Within DFT (r2SCAN), Cs$_4$Sn$_3$PbSb$_4$ [P3m1] (ε$_{biax}$ = -2.4% in the (10-10) plane, all other strains zero) is found to have a lowest optical phonon frequency at Γ (imaginary shown as negative) of 29.70 cm⁻¹.

Within DFT (r2SCAN), BaMgAg$_2$ [R3m] is found to have an ε$_2$^inter(0.5 eV) of 55, an ε$_2$^inter(0.75 eV) of 53, an ε$_2$^inter(1 eV) of 28, an ε$_2$^inter(1.25 eV) of 18, an ε$_2$^inter(1.5 eV) of 14 and an ε$_2$^inter(2 eV) of 7.0.

Zr2MnIr4Si3 [P-4m2] was studied in DFT (r2SCAN), where its d ln μ/d ln V of the magnetic moment μ equals 1.32 and its bulk modulus of elasticity equals 214 GPa.

Fr2Np2O7 [C2/m] was studied in hybrid DFT (HSE06), where its theoretical E$_g$^dir equals 3.14 eV.

ZnSnP$_{14}$ [Pnma] was studied in hybrid DFT (HSE06), where its relaxation-time-normalized electrical conductivity of the undoped crystal at 900 K equals 0.00013 ×10¹⁸ per Ω m s.

Within revPBE0+SOC, ordered Ba$_{0.5}$Ca$_{0.5}$AgAs [P-3m1] is found to have a cell volume per atom of 26 Å^3/atom.

BiTi$_8$O$_7$ [Cmmm] was studied in DFT (r2SCAN) (remark: has imaginary modes; may be too low, without LO-TO splitting), where its highest phonon frequency ω$_{max}$ equals 568 cm⁻¹.

Within r²SCAN+rVV10, Cs2Ni3Se4 [Fmmm] is found to have a square root of the a-axis mean-square displacement of Se at 298 K of 0.111 Å, an rms displacement of Se along the b axis at 298 K of 0.109 Å and a Se c-axis RMS displacement at 298 K of 0.123 Å.